At the r2SCAN + spin-orbit coupling level, conduction electrons in Ca4GeP4 (P4_2/nmc, #137) (remark: The undoped crystal's own electrons and holes change the coefficient by 10 μV/K or more up to 10¹⁸ per cm³ at 600 K and up to 10¹⁹ at 900 K, and the second set's often at heavier doping and lower temperature too. Those values hang on the gap, and on giving electrons and holes the same relaxation time. r2SCAN usually makes a gap too narrow. HSE06 gives these bands a gap of 0.79 eV) shows a highest power factor normalised by the relaxation time at 300 K of 3.2 ×10¹⁰ W/(m K² s), a highest power factor normalised by the relaxation time at 600 K of 8.7 ×10¹⁰ W/(m K² s) and a highest power factor normalised by the relaxation time at 900 K of 15 ×10¹⁰ W/(m K² s).
At the HSE06 + spin-orbit coupling level, holes in ZnIn2SnAs4 (I-42m) shows a maximum S²σ/τ at 300 K for abs(S) ≥ 100 μV/K of 5.4 ×10¹⁰ W/(m K² s) and a maximum S²σ/τ at 600 K for abs(S) ≥ 100 μV/K of 24 ×10¹⁰ W/(m K² s).
At the HSE06 + spin-orbit coupling level, conduction electrons in LiCuO (I4/mmm, #139) shows a highest power factor normalised by the relaxation time at 300 K of 6.4 ×10¹⁰ W/(m K² s), a highest power factor normalised by the relaxation time at 600 K of 17 ×10¹⁰ W/(m K² s) and a highest power factor normalised by the relaxation time at 900 K of 30 ×10¹⁰ W/(m K² s).
According to r2SCAN + spin-orbit coupling, conduction electrons in silver(I) selenide (Ag2Se) (Pnma, #62) (remark: The undoped crystal's own electrons and holes change the coefficient by 10 μV/K or more up to 10¹⁹ per cm³ at 300 K, up to 10²⁰ at 600 K and up to 10²⁰ at 900 K, and the second set's often at heavier doping and lower temperature too. Those values, of which some even have their sign reversed, hang on the gap, and on giving electrons and holes the same relaxation time. r2SCAN usually makes a gap too narrow. HSE06 gives these bands a gap of 0.28 eV) has a highest power factor normalised by the relaxation time at 300 K of 3.9 ×10¹⁰ W/(m K² s), a highest power factor normalised by the relaxation time at 600 K of 7.2 ×10¹⁰ W/(m K² s) and a highest power factor normalised by the relaxation time at 900 K of 13 ×10¹⁰ W/(m K² s).
At the HSE06 + spin-orbit coupling level, conduction electrons in zirconium triselenide (ZrSe3) (Cmcm, #63) shows a maximum S²σ/τ at 600 K for abs(S) ≥ 100 μV/K of 48 ×10¹⁰ W/(m K² s).
According to HSE06 + spin-orbit coupling, mobile holes (h⁺) in famatinite Cu3SbS4 has a highest power factor normalised by the relaxation time at 300 K of 17 ×10¹⁰ W/(m K² s), a highest power factor normalised by the relaxation time at 600 K of 46 ×10¹⁰ W/(m K² s) and a highest power factor normalised by the relaxation time at 900 K of 79 ×10¹⁰ W/(m K² s).
According to HSE06 + spin-orbit coupling, mobile holes (h⁺) in CsCl-type cadmium(II) oxide has a highest power factor normalised by the relaxation time at 300 K of 19 ×10¹⁰ W/(m K² s), a highest power factor normalised by the relaxation time at 600 K of 45 ×10¹⁰ W/(m K² s) and a highest power factor normalised by the relaxation time at 900 K of 55 ×10¹⁰ W/(m K² s).
According to HSE06 + spin-orbit coupling, conduction electrons in ZnTiTeO6 (P-31c, #163) has a highest power factor normalised by the relaxation time at 300 K of 9.6 ×10¹⁰ W/(m K² s), a highest power factor normalised by the relaxation time at 600 K of 20 ×10¹⁰ W/(m K² s) and a highest power factor normalised by the relaxation time at 900 K of 26 ×10¹⁰ W/(m K² s).
According to r2SCAN + spin-orbit coupling, mobile holes (h⁺) in Y2Hf2O5Se2 (I4/mmm, #139) has a highest power factor normalised by the relaxation time at 300 K of 4.2 ×10¹⁰ W/(m K² s), a highest power factor normalised by the relaxation time at 600 K of 7.6 ×10¹⁰ W/(m K² s) and a highest power factor normalised by the relaxation time at 900 K of 12 ×10¹⁰ W/(m K² s).
According to HSE06 + spin-orbit coupling, mobile holes (h⁺) in Ti3O3N2 (Cmcm, #63) has a highest power factor normalised by the relaxation time at 300 K of 3.7 ×10¹⁰ W/(m K² s), a highest power factor normalised by the relaxation time at 600 K of 9.9 ×10¹⁰ W/(m K² s) and a highest power factor normalised by the relaxation time at 900 K of 21 ×10¹⁰ W/(m K² s).
According to HSE06 + spin-orbit coupling, mobile holes (h⁺) in Ag2BiScS4 (P2/m, #10) has a maximum S²σ/τ at 300 K for abs(S) ≥ 100 μV/K of 19 ×10¹⁰ W/(m K² s).
According to HSE06 + spin-orbit coupling, mobile holes (h⁺) in skutterudite iridium triphosphide has a highest power factor normalised by the relaxation time at 300 K of 1.6 ×10¹⁰ W/(m K² s), a highest power factor normalised by the relaxation time at 600 K of 4.5 ×10¹⁰ W/(m K² s) and a highest power factor normalised by the relaxation time at 900 K of 8.0 ×10¹⁰ W/(m K² s).
According to r2SCAN + spin-orbit coupling, conduction electrons in Ag4CdSi2S7 (Cc, #9) has a highest power factor normalised by the relaxation time at 300 K of 2.0 ×10¹⁰ W/(m K² s), a highest power factor normalised by the relaxation time at 600 K of 5.4 ×10¹⁰ W/(m K² s) and a highest power factor normalised by the relaxation time at 900 K of 9.3 ×10¹⁰ W/(m K² s).
According to HSE06 + spin-orbit coupling, conduction electrons in YAl2N3 (Cmc2_1, #36) has a highest power factor normalised by the relaxation time at 300 K of 3.7 ×10¹⁰ W/(m K² s), a highest power factor normalised by the relaxation time at 600 K of 10 ×10¹⁰ W/(m K² s) and a highest power factor normalised by the relaxation time at 900 K of 19 ×10¹⁰ W/(m K² s).
At the HSE06 + spin-orbit coupling level, mobile holes (h⁺) in Sr2Mg(BO3)2 (C2/m, #12) shows a highest power factor normalised by the relaxation time at 300 K of 13 ×10¹⁰ W/(m K² s), a highest power factor normalised by the relaxation time at 600 K of 31 ×10¹⁰ W/(m K² s) and a highest power factor normalised by the relaxation time at 900 K of 43 ×10¹⁰ W/(m K² s).
At the r2SCAN + spin-orbit coupling level, conduction electrons in In2GeSe (I-42d, #122) (remark: The undoped crystal's own electrons and holes change the coefficient by 10 μV/K or more up to 10¹⁸ per cm³ at 600 K and up to 10¹⁸ at 900 K, and the second set's often at heavier doping and lower temperature too. Those values hang on the gap, and on giving electrons and holes the same relaxation time. r2SCAN usually makes a gap too narrow. HSE06 gives these bands a gap of 0.43 eV) shows a maximum S²σ/τ at 600 K for abs(S) ≥ 100 μV/K of 1.5 ×10¹⁰ W/(m K² s) and a maximum S²σ/τ at 900 K for abs(S) ≥ 100 μV/K of 2.7 ×10¹⁰ W/(m K² s).
At the r2SCAN + spin-orbit coupling level, conduction electrons in arsenic(III) selenide (As2Se3) (P-3m1, #164) (remark: The undoped crystal's own electrons and holes change the coefficient by 10 μV/K or more up to 10¹⁸ per cm³ at 600 K and up to 10¹⁹ at 900 K, and the second set's often at heavier doping and lower temperature too. Those values hang on the gap, and on giving electrons and holes the same relaxation time. r2SCAN usually makes a gap too narrow. HSE06 gives these bands a gap of 0.83 eV) shows a highest power factor normalised by the relaxation time at 300 K of 12 ×10¹⁰ W/(m K² s).
According to r2SCAN + spin-orbit coupling, conduction electrons in NaCl-type terbium monoantimonide (remark: The undoped crystal's own electrons and holes change the coefficient by 10 μV/K or more up to 10²⁰ per cm³ at 300 K, up to 10²¹ at 600 K and up to 10²¹ at 900 K, and the second set's often at heavier doping and lower temperature too. Those values hang on the overlap, and on giving electrons and holes the same relaxation time. r2SCAN can close a real gap. In the DFT code and without spin-orbit coupling, HSE06 gives these bands no gap) has a highest power factor normalised by the relaxation time at 300 K of 1.4 ×10¹⁰ W/(m K² s), a highest power factor normalised by the relaxation time at 600 K of 5.4 ×10¹⁰ W/(m K² s) and a highest power factor normalised by the relaxation time at 900 K of 12 ×10¹⁰ W/(m K² s).
According to HSE06 + spin-orbit coupling, mobile holes (h⁺) in CaMg2Ga2N4 (Cm, #8) has a highest power factor normalised by the relaxation time at 300 K of 29 ×10¹⁰ W/(m K² s), a highest power factor normalised by the relaxation time at 600 K of 53 ×10¹⁰ W/(m K² s) and a highest power factor normalised by the relaxation time at 900 K of 68 ×10¹⁰ W/(m K² s).
According to r2SCAN + spin-orbit coupling, mobile holes (h⁺) in LiB6C (Amm2, #38) has a maximum S²σ/τ at 300 K for abs(S) ≥ 100 μV/K of 11 ×10¹⁰ W/(m K² s).
According to HSE06 + spin-orbit coupling, mobile holes (h⁺) in Ba2ZnSbP (P2_1/m, #11) has a highest power factor normalised by the relaxation time at 300 K of 4.6 ×10¹⁰ W/(m K² s), a highest power factor normalised by the relaxation time at 600 K of 12 ×10¹⁰ W/(m K² s) and a highest power factor normalised by the relaxation time at 900 K of 18 ×10¹⁰ W/(m K² s).
According to r2SCAN + spin-orbit coupling, conduction electrons in ordered In0.5Al0.5Se (C2/c, #15) (remark: The undoped crystal's own electrons and holes change the coefficient by 10 μV/K or more up to 10¹⁸ per cm³ at 600 K and up to 10¹⁹ at 900 K, and the second set's often at heavier doping and lower temperature too. Those values hang on the gap, and on giving electrons and holes the same relaxation time. r2SCAN usually makes a gap too narrow. HSE06 gives these bands a gap of 0.56 eV) has a highest power factor normalised by the relaxation time at 300 K of 2.8 ×10¹⁰ W/(m K² s), a highest power factor normalised by the relaxation time at 600 K of 9.8 ×10¹⁰ W/(m K² s) and a highest power factor normalised by the relaxation time at 900 K of 20 ×10¹⁰ W/(m K² s).
According to HSE06 + spin-orbit coupling, holes in Au2SnS3 (Cmc21) has a highest power factor normalised by the relaxation time at 300 K of 3.9 ×10¹⁰ W/(m K² s), a highest power factor normalised by the relaxation time at 600 K of 11 ×10¹⁰ W/(m K² s) and a highest power factor normalised by the relaxation time at 900 K of 18 ×10¹⁰ W/(m K² s).
According to HSE06 + spin-orbit coupling, conduction electrons in Cu2Ga2TeS3 (C2, #5) has a highest power factor normalised by the relaxation time at 300 K of 1.6 ×10¹⁰ W/(m K² s), a highest power factor normalised by the relaxation time at 600 K of 4.5 ×10¹⁰ W/(m K² s) and a highest power factor normalised by the relaxation time at 900 K of 12 ×10¹⁰ W/(m K² s).
At the HSE06 + spin-orbit coupling level, mobile holes (h⁺) in beta-trisodium hexafluoroaluminate (Immm, #71) shows a highest power factor normalised by the relaxation time at 300 K of 30 ×10¹⁰ W/(m K² s), a highest power factor normalised by the relaxation time at 600 K of 37 ×10¹⁰ W/(m K² s) and a highest power factor normalised by the relaxation time at 900 K of 37 ×10¹⁰ W/(m K² s).
According to r2SCAN + spin-orbit coupling, conduction electrons in Ge3Si2O(PO4)6 (P-31c, #163) has a highest power factor normalised by the relaxation time at 300 K of 3.4 ×10¹⁰ W/(m K² s), a highest power factor normalised by the relaxation time at 600 K of 9.0 ×10¹⁰ W/(m K² s) and a highest power factor normalised by the relaxation time at 900 K of 14 ×10¹⁰ W/(m K² s).
At the HSE06 + spin-orbit coupling level, mobile holes (h⁺) in MgSc2HfN4 (P2/m, #10) shows a highest power factor normalised by the relaxation time at 300 K of 8.4 ×10¹⁰ W/(m K² s), a highest power factor normalised by the relaxation time at 600 K of 26 ×10¹⁰ W/(m K² s) and a highest power factor normalised by the relaxation time at 900 K of 49 ×10¹⁰ W/(m K² s).
According to r2SCAN + spin-orbit coupling, mobile holes (h⁺) in BaSrTiS4 (P2_1/m, #11) has a highest power factor normalised by the relaxation time at 300 K of 14 ×10¹⁰ W/(m K² s), a highest power factor normalised by the relaxation time at 600 K of 26 ×10¹⁰ W/(m K² s) and a highest power factor normalised by the relaxation time at 900 K of 32 ×10¹⁰ W/(m K² s).
According to HSE06 + spin-orbit coupling, electrons in BaCaZnTe3 (Cmcm) has a highest power factor normalised by the relaxation time at 300 K of 3.9 ×10¹⁰ W/(m K² s), a highest power factor normalised by the relaxation time at 600 K of 12 ×10¹⁰ W/(m K² s) and a highest power factor normalised by the relaxation time at 900 K of 22 ×10¹⁰ W/(m K² s).
At the HSE06 + spin-orbit coupling level, conduction electrons in TeSe2 (P-3m1, #164) shows a highest power factor normalised by the relaxation time at 300 K of 2.5 ×10¹⁰ W/(m K² s), a highest power factor normalised by the relaxation time at 600 K of 13 ×10¹⁰ W/(m K² s) and a highest power factor normalised by the relaxation time at 900 K of 28 ×10¹⁰ W/(m K² s).
According to r2SCAN + spin-orbit coupling, mobile holes (h⁺) in CdInSbSe (R3m, #160) (remark: The undoped crystal's own electrons and holes change the coefficient by 10 μV/K or more up to 10¹⁸ per cm³ at 300 K, up to 10¹⁹ at 600 K and up to 10²⁰ at 900 K, and the second set's often at heavier doping and lower temperature too. Those values, of which some even have their sign reversed, hang on the gap, and on giving electrons and holes the same relaxation time. r2SCAN usually makes a gap too narrow. HSE06 gives these bands a gap of 0.18 eV) has a highest power factor normalised by the relaxation time at 300 K of 3.2 ×10¹⁰ W/(m K² s), a highest power factor normalised by the relaxation time at 600 K of 8.6 ×10¹⁰ W/(m K² s) and a highest power factor normalised by the relaxation time at 900 K of 17 ×10¹⁰ W/(m K² s).
According to r2SCAN + spin-orbit coupling, conduction electrons in CuNb13O33 (C2/m, #12) (remark: The undoped crystal's own electrons and holes change the coefficient by 10 μV/K or more up to 10¹⁸ per cm³ at 900 K, and the second set's often at heavier doping and lower temperature too. Those values hang on the gap, and on giving electrons and holes the same relaxation time. r2SCAN usually makes a gap too narrow. HSE06 gives these bands a gap of 1.95 eV) has a highest power factor normalised by the relaxation time at 300 K of 5.0 ×10¹⁰ W/(m K² s), a highest power factor normalised by the relaxation time at 600 K of 7.5 ×10¹⁰ W/(m K² s) and a highest power factor normalised by the relaxation time at 900 K of 9.9 ×10¹⁰ W/(m K² s).